{"compound": "CaMg2Al2N4 (calcium magnesium aluminum nitride)", "space_group": "Cm, monoclinic", "method": "r2SCAN", "remark": "signs depend on the cell's orientation", "31 component of the linear electro-optic tensor r [pm/V]": -0.65, "21 component of the linear electro-optic tensor r [pm/V]": 0.47, "62 component of the linear electro-optic tensor r [pm/V]": -0.19, "53 component of the linear electro-optic tensor r [pm/V]": -0.14}
{"compound": "BaGeSe2", "space_group": "Pmc21", "method": "r²SCAN and r²SCAN+rVV10", "remark": "signs depend on the cell's orientation", "51 component of the linear electro-optic tensor r [pm/V]": 5.27, "13 component of the linear electro-optic tensor r [pm/V]": 2.69, "33 component of the linear electro-optic tensor r [pm/V]": 1.12, "42 component of the linear electro-optic tensor r [pm/V]": 0.90, "23 component of the linear electro-optic tensor r [pm/V]": 0.32}
{"compound": "SSe2", "space_group": "P1, triclinic", "method": "r²SCAN and r²SCAN+rVV10", "remark": "signs depend on the cell's orientation", "22 component of the linear electro-optic tensor r [pm/V]": -3.65, "11 component of the linear electro-optic tensor r [pm/V]": -1.22, "12 component of the linear electro-optic tensor r [pm/V]": -0.76, "33 component of the linear electro-optic tensor r [pm/V]": -0.53, "31 component of the linear electro-optic tensor r [pm/V]": -0.49, "51 component of the linear electro-optic tensor r [pm/V]": -0.49}
{"compound": "BiCa4OP", "space_group": "I4mm, tetragonal", "method": "r2SCAN", "remark": "signs depend on the cell's orientation", "13 component of the linear electro-optic tensor r [pm/V]": 1.64, "33 component of the linear electro-optic tensor r [pm/V]": -0.53, "51 component of the linear electro-optic tensor r [pm/V]": 0.18}
{"compound": "S2Se", "space_group": "P1, triclinic", "method": "r²SCAN and r²SCAN+rVV10", "remark": "signs depend on the cell's orientation", "33 component of the linear electro-optic tensor r [pm/V]": 0.60, "31 component of the linear electro-optic tensor r [pm/V]": -0.58, "42 component of the linear electro-optic tensor r [pm/V]": -0.48, "13 component of the linear electro-optic tensor r [pm/V]": 0.11, "23 component of the linear electro-optic tensor r [pm/V]": -0.05, "51 component of the linear electro-optic tensor r [pm/V]": -0.05}
{"compound": "Ca4Al2(CO3)(OH)12·5H2O", "space_group": "P1", "method": "r²SCAN and r²SCAN+rVV10", "remark": "signs depend on the cell's orientation", "23 component of the linear electro-optic tensor r [pm/V]": 0.08, "31 component of the linear electro-optic tensor r [pm/V]": 0.08, "62 component of the linear electro-optic tensor r [pm/V]": 0.07, "51 component of the linear electro-optic tensor r [pm/V]": -0.06, "21 component of the linear electro-optic tensor r [pm/V]": -0.04, "41 component of the linear electro-optic tensor r [pm/V]": -0.03}
{"compound": "BaBS3", "space_group": "P1", "method": "r²SCAN and r²SCAN+rVV10", "remark": "signs depend on the cell's orientation", "41 component of the linear electro-optic tensor r [pm/V]": 0.54, "21 component of the linear electro-optic tensor r [pm/V]": 0.33, "53 component of the linear electro-optic tensor r [pm/V]": 0.29, "33 component of the linear electro-optic tensor r [pm/V]": -0.20, "31 component of the linear electro-optic tensor r [pm/V]": -0.16, "11 component of the linear electro-optic tensor r [pm/V]": -0.03}
{"compound": "YSnF7 (yttrium tin fluoride)", "space_group": "P2_1, monoclinic", "method": "r2SCAN", "remark": "signs depend on the cell's orientation", "32 component of the linear electro-optic tensor r [pm/V]": 0.67, "22 component of the linear electro-optic tensor r [pm/V]": 0.39, "43 component of the linear electro-optic tensor r [pm/V]": 0.24, "52 component of the linear electro-optic tensor r [pm/V]": 0.23, "12 component of the linear electro-optic tensor r [pm/V]": 0.23, "61 component of the linear electro-optic tensor r [pm/V]": 0.09}
{"compound": "CaGe2HfO7", "space_group": "C2, monoclinic", "method": "r2SCAN", "remark": "signs depend on the cell's orientation", "43 component of the linear electro-optic tensor r [pm/V]": -5.34, "41 component of the linear electro-optic tensor r [pm/V]": 4.10, "32 component of the linear electro-optic tensor r [pm/V]": -1.54, "61 component of the linear electro-optic tensor r [pm/V]": 1.17, "52 component of the linear electro-optic tensor r [pm/V]": 0.88, "22 component of the linear electro-optic tensor r [pm/V]": -0.62}
{"compound": "MgCdO2", "space_group": "Cm", "method": "r2SCAN", "remark": "signs depend on the cell's orientation", "62 component of the linear electro-optic tensor r [pm/V]": 0.73, "13 component of the linear electro-optic tensor r [pm/V]": -0.59, "51 component of the linear electro-optic tensor r [pm/V]": -0.37, "33 component of the linear electro-optic tensor r [pm/V]": 0.14}